{"compound": "cobalt ruthenium antimonide CoRuSb6", "space_group": "C2/m, No. 12", "method": "r²SCAN", "quadrupole coupling size (Ru) [MHz]": 36.9, "highest NQR line (Ru) [MHz]": 11.0}
{"compound": "intermetallic Ba3ZnGa2", "space_group": "Cmmm, No. 65", "method": "r²SCAN", "quadrupole coupling size (Ga) [MHz]": 2.90, "highest NQR line (Ga) [MHz]": 1.51}